Simulation summary

monoclinic Cd2Mn3O8 (C2/m) by r2SCAN+U → K/G 2.75, P-wave velocity V_P 6.31 km/s, S-wave velocity V_S 3.12 km/s, v_m 3.50 km/s, Debye temperature 465 K, amorphous limit of the lattice thermal conductivity 1.4 W/mK
monoclinic Sn3Te3Se (P2_1/m) by r2SCAN+rVV10 (remark: metallic, and in good metals electrons carry most of the heat) → K/G 2.06, P-wave velocity V_P 3.18 km/s, S-wave velocity V_S 1.73 km/s, v_m 1.93 km/s, Debye temperature 183 K, amorphous limit of the lattice thermal conductivity 0.37 W/mK
rhombohedral Ca6N2Te3 (R-3c) by r2SCAN+rVV10 → K/G 1.46, P-wave velocity V_P 4.97 km/s, S-wave velocity V_S 2.97 km/s, v_m 3.29 km/s, Debye temperature 337 K, amorphous limit of the lattice thermal conductivity 0.72 W/mK
rhombohedral Cd4ZnO5 (R3m) by r2SCAN meta-GGA → K/G 6.43, P-wave velocity V_P 4.56 km/s, S-wave velocity V_S 1.64 km/s, v_m 1.86 km/s, Debye temperature 223 K, amorphous limit of the lattice thermal conductivity 0.71 W/mK
CrWN2 (Amm2) by r2SCAN meta-GGA → K/G 2.20, P-wave velocity V_P 6.42 km/s, S-wave velocity V_S 3.42 km/s, v_m 3.82 km/s, Debye temperature 524 K, amorphous limit of the lattice thermal conductivity 1.6 W/mK
Ca2Rh4AgSb3 (P-4m2) by r2SCAN meta-GGA (remark: metallic, and in good metals electrons carry most of the heat) → K/G 3.90, P-wave velocity V_P 4.36 km/s, S-wave velocity V_S 1.91 km/s, v_m 2.15 km/s, Debye temperature 234 K, amorphous limit of the lattice thermal conductivity 0.61 W/mK
La4Bi2AsN2 (C2/m) by r2SCAN+rVV10 (remark: metallic, and in good metals electrons carry most of the heat) → K/G 1.92, P-wave velocity V_P 3.17 km/s, S-wave velocity V_S 1.76 km/s, v_m 1.96 km/s, Debye temperature 186 K, amorphous limit of the lattice thermal conductivity 0.38 W/mK
perovskite RbCuF3 (I4/mcm) by r2SCAN meta-GGA → K/G 1.75, P-wave velocity V_P 4.31 km/s, S-wave velocity V_S 2.46 km/s, v_m 2.73 km/s, Debye temperature 336 K, amorphous limit of the lattice thermal conductivity 0.87 W/mK
monoclinic Hf2ZrNi2Pd2Sb4 (Pm) by r2SCAN meta-GGA (remark: metallic, and in good metals electrons carry most of the heat) → K/G 2.76, P-wave velocity V_P 4.20 km/s, S-wave velocity V_S 2.07 km/s, v_m 2.33 km/s, Debye temperature 256 K, amorphous limit of the lattice thermal conductivity 0.63 W/mK
rhombohedral K2PtTe3O12 (R-3m) by r2SCAN meta-GGA → K/G 1.40, P-wave velocity V_P 6.43 km/s, S-wave velocity V_S 3.89 km/s, v_m 4.30 km/s, Debye temperature 529 K, amorphous limit of the lattice thermal conductivity 1.3 W/mK
tetragonal MgCdSn2As4 (I-4) by r2SCAN+rVV10 → K/G 2.26, P-wave velocity V_P 4.21 km/s, S-wave velocity V_S 2.22 km/s, v_m 2.48 km/s, Debye temperature 244 K, amorphous limit of the lattice thermal conductivity 0.53 W/mK
monoclinic SrAcTcN4 (P2_1/m) by r2SCAN meta-GGA → K/G 3.42, P-wave velocity V_P 3.40 km/s, S-wave velocity V_S 1.56 km/s, v_m 1.76 km/s, Debye temperature 199 K, amorphous limit of the lattice thermal conductivity 0.53 W/mK
triclinic C10H5ClO3 (P-1) by r2SCAN+rVV10 → K/G 2.15, P-wave velocity V_P 3.69 km/s, S-wave velocity V_S 1.98 km/s, v_m 2.21 km/s, Debye temperature 301 K, amorphous limit of the lattice thermal conductivity 0.89 W/mK
Sr3SnS4 (I4/mmm) by r2SCAN+rVV10 → K/G 1.71, P-wave velocity V_P 4.99 km/s, S-wave velocity V_S 2.86 km/s, v_m 3.18 km/s, Debye temperature 317 K, amorphous limit of the lattice thermal conductivity 0.67 W/mK
rhombohedral CoAuS2 (R-3m) by r2SCAN meta-GGA → K/G 2.39, P-wave velocity V_P 4.80 km/s, S-wave velocity V_S 2.49 km/s, v_m 2.79 km/s, Debye temperature 324 K, amorphous limit of the lattice thermal conductivity 0.83 W/mK
rhombohedral Sc3Pd4Zn (R-3m) by r2SCAN meta-GGA (remark: metallic, and in good metals electrons carry most of the heat) → K/G 5.31, P-wave velocity V_P 4.51 km/s, S-wave velocity V_S 1.75 km/s, v_m 1.98 km/s, Debye temperature 231 K, amorphous limit of the lattice thermal conductivity 0.68 W/mK
orthorhombic BaPd2Al3 (Cmcm) by r2SCAN meta-GGA (remark: metallic, and in good metals electrons carry most of the heat) → K/G 2.04, P-wave velocity V_P 4.97 km/s, S-wave velocity V_S 2.71 km/s, v_m 3.02 km/s, Debye temperature 330 K, amorphous limit of the lattice thermal conductivity 0.78 W/mK
cubic Ba2MgRhO6 (Fm-3m) by r2SCAN meta-GGA → K/G 1.66, P-wave velocity V_P 6.10 km/s, S-wave velocity V_S 3.52 km/s, v_m 3.91 km/s, Debye temperature 494 K, amorphous limit of the lattice thermal conductivity 1.3 W/mK
cubic CaMgAgIn (F-43m) by r2SCAN meta-GGA (remark: metallic, and in good metals electrons carry most of the heat) → K/G 2.90, P-wave velocity V_P 3.68 km/s, S-wave velocity V_S 1.79 km/s, v_m 2.01 km/s, Debye temperature 210 K, amorphous limit of the lattice thermal conductivity 0.50 W/mK
CaPtZnGa2 (Imm2) by r2SCAN meta-GGA (remark: metallic, and in good metals electrons carry most of the heat) → K/G 3.22, P-wave velocity V_P 3.87 km/s, S-wave velocity V_S 1.81 km/s, v_m 2.04 km/s, Debye temperature 228 K, amorphous limit of the lattice thermal conductivity 0.59 W/mK
tetragonal Rh5In4Ga (P4/mmm) by r2SCAN meta-GGA (remark: metallic, and in good metals electrons carry most of the heat) → K/G 2.61, P-wave velocity V_P 4.96 km/s, S-wave velocity V_S 2.50 km/s, v_m 2.80 km/s, Debye temperature 332 K, amorphous limit of the lattice thermal conductivity 0.88 W/mK
tetragonal Sc4P2SeS (I-4m2) by r2SCAN meta-GGA (remark: metallic, and in good metals electrons carry most of the heat) → K/G 1.44, P-wave velocity V_P 6.98 km/s, S-wave velocity V_S 4.19 km/s, v_m 4.64 km/s, Debye temperature 518 K, amorphous limit of the lattice thermal conductivity 1.2 W/mK
tetragonal AgCu2MnSe4 (I-42m) by r2SCAN meta-GGA (remark: metallic, and in good metals electrons carry most of the heat) → K/G 5.58, P-wave velocity V_P 3.66 km/s, S-wave velocity V_S 1.39 km/s, v_m 1.58 km/s, Debye temperature 167 K, amorphous limit of the lattice thermal conductivity 0.45 W/mK
tetragonal Y2InGe2 (P4/mbm) by r2SCAN meta-GGA (remark: metallic, and in good metals electrons carry most of the heat) → K/G 2.09, P-wave velocity V_P 4.37 km/s, S-wave velocity V_S 2.36 km/s, v_m 2.64 km/s, Debye temperature 277 K, amorphous limit of the lattice thermal conductivity 0.63 W/mK
Mn2CuGa4 (I4/mmm) by r2SCAN meta-GGA (remark: metallic, and in good metals electrons carry most of the heat) → K/G 3.26, P-wave velocity V_P 4.28 km/s, S-wave velocity V_S 2.00 km/s, v_m 2.25 km/s, Debye temperature 271 K, amorphous limit of the lattice thermal conductivity 0.76 W/mK
Cu2O (Pn-3m) by r2SCAN meta-GGA → K/G 17.2, P-wave velocity V_P 4.70 km/s, S-wave velocity V_S 1.09 km/s, v_m 1.25 km/s, Debye temperature 159 K, amorphous limit of the lattice thermal conductivity 0.70 W/mK [experiment: longitudinal speed of sound 4.5 km/s (single crystal), Debye temperature 182 K (298 K, from Debye-Waller factor, using heavy-atom mass only, X-ray diffraction)]
orthorhombic Ca6Pt5Ag (Cmmm) by r2SCAN meta-GGA (remark: metallic, and in good metals electrons carry most of the heat) → K/G 2.30, P-wave velocity V_P 3.64 km/s, S-wave velocity V_S 1.91 km/s, v_m 2.14 km/s, Debye temperature 229 K, amorphous limit of the lattice thermal conductivity 0.54 W/mK
rhombohedral Pd4Ga3Al (R3) by r2SCAN meta-GGA (remark: metallic, and in good metals electrons carry most of the heat) → K/G 2.56, P-wave velocity V_P 5.00 km/s, S-wave velocity V_S 2.54 km/s, v_m 2.84 km/s, Debye temperature 346 K, amorphous limit of the lattice thermal conductivity 0.94 W/mK
NbNi3Pt4 (I4/mmm) by r2SCAN meta-GGA (remark: metallic, and in good metals electrons carry most of the heat) → K/G 2.32, P-wave velocity V_P 4.85 km/s, S-wave velocity V_S 2.54 km/s, v_m 2.84 km/s, Debye temperature 352 K, amorphous limit of the lattice thermal conductivity 0.96 W/mK
orthorhombic Ba3Ca3Ag4 (Amm2) by r2SCAN meta-GGA (remark: metallic, and in good metals electrons carry most of the heat) → K/G 2.46, P-wave velocity V_P 2.86 km/s, S-wave velocity V_S 1.47 km/s, v_m 1.64 km/s, Debye temperature 150 K, amorphous limit of the lattice thermal conductivity 0.30 W/mK
β-ZnP2 (P21/c) by r2SCAN meta-GGA → K/G 1.60, P-wave velocity V_P 6.21 km/s, S-wave velocity V_S 3.62 km/s, v_m 4.02 km/s, Debye temperature 443 K, amorphous limit of the lattice thermal conductivity 1.0 W/mK [experiment: Debye temperature 288 K (β, monoclinic)]
La4B3C4 (P2/m) by r2SCAN meta-GGA (remark: metallic, and in good metals electrons carry most of the heat) → K/G 2.33, P-wave velocity V_P 5.10 km/s, S-wave velocity V_S 2.67 km/s, v_m 2.98 km/s, Debye temperature 345 K, amorphous limit of the lattice thermal conductivity 0.87 W/mK